cubic Mn [#229]; PBE (remark: not the ground state); volume of the conventional unit cell: 22.00 Å³; number of atoms in the cell: 2; volume per atom: 11.00 Å³
hexagonal Ni6GeSi2 [#189]; PBEsol; volume of the conventional unit cell (9 atoms): 98.82 Å³
orthorhombic MnCoAl2 [#74]; r²SCAN; volume of the conventional unit cell (16 atoms): 204.3 Å³
monoclinic ZrNi3Ge2Si2 [#6]; PBEsol; volume of the conventional unit cell: 111.1 Å³; number of atoms in the cell: 8
C16H14BaO8 [C2/c]; r2SCAN+rVV10; volume of the conventional unit cell (Z = 4): 1629 Å³
Li2AgPb [F-43m]; r²SCAN; volume of the conventional unit cell: 300.8 Å³; number of atoms in the cell: 16
Ca4Co4O9 [P2/m]; r2SCAN+U; volume of the conventional unit cell (17 atoms): 217.1 Å³
hcp Li [#194]; PBEsol; volume of the conventional unit cell: 39.54 Å³; number of atoms in the cell: 2
tetragonal TaV4Sb4 [#87]; r²SCAN; volume of the conventional unit cell: 359.1 Å³; number of formula units Z: 2
KNaNiF4 [I4mm]; SevenNet-0 (machine-learned potential); volume of the conventional unit cell (14 atoms): 205.7 Å³
trigonal LaTaNi2Ge2 [#164]; HSEsol+SOC; volume of the conventional unit cell: 102.9 Å³; number of atoms in the cell: 6
L12 VCo3; PBEsol; volume of the conventional unit cell: 41.54 Å³; number of formula units Z: 1
tetragonal CuAl2Se4 [#121]; HSE06; volume of the conventional unit cell: 327.2 Å³; number of atoms in the cell: 14
orthorhombic ScCoSi2 [#63]; r²SCAN; volume of the conventional unit cell (Z = 4): 236.0 Å³
orthorhombic Pr2SeS2 [#62]; r2SCAN+rVV10; volume of the conventional unit cell: 501.4 Å³; number of formula units Z: 4
monoclinic Pb7Bi4Se13 [#12]; r²SCAN; volume of the conventional unit cell (48 atoms): 1432 Å³